First-principles data

| Compound | Symmetry | Functional | Result |
|---|---|---|---|
| CeNi2F8 | C2/m | r²SCAN+U | shortest Ni–F bond length 2.04 angstrom; shortest Ce–F bond length 2.25 angstrom |
| Mg2IrSi2 | P4/mbm | r2SCAN | closest Si–Si contact distance 2.34 angstrom; shortest Ir–Si bond length 2.43 angstrom; shortest Mg–Si bond length 2.66 angstrom |
| SrCu$_2$GaF$_8$ | P$\bar{1}$ | r2SCAN | shortest Ga–F bond length 1.89 angstrom; shortest Cu–F bond length 1.92 angstrom; shortest Sr–F bond length 2.38 angstrom |
| TiNbPd | P$\bar{3}$m1 | r2SCAN | shortest Ti–Pd bond length 2.68 angstrom; shortest Ti–Nb bond length 2.71 angstrom |
| K$_4$Nb$_2$Si$_8$O$_{23}$ | P$\bar{1}$ | r2SCAN | shortest Si–O bond length 1.58 angstrom; shortest Nb–O bond length 1.77 angstrom; shortest K–O bond length 2.72 angstrom |
| LiBaAgSiS$_4$ | I$\bar{4}$ | r2SCAN | shortest Si–S bond length 2.13 angstrom; shortest Li–S bond length 2.50 angstrom; shortest Ag–S bond length 2.63 angstrom; shortest Ba–S bond length 3.21 angstrom |
| BaLuCuFeO$_5$ | P4mm | r²SCAN+U | shortest Fe–O bond length 1.85 angstrom; shortest Cu–O bond length 1.93 angstrom; shortest Lu–O bond length 2.34 angstrom; shortest Ba–O bond length 2.75 angstrom |
| Nb3V8Pt | R3m | r2SCAN | closest V–V contact distance 2.46 angstrom; shortest Nb–V bond length 2.90 angstrom; shortest V–Pt bond length 2.90 angstrom |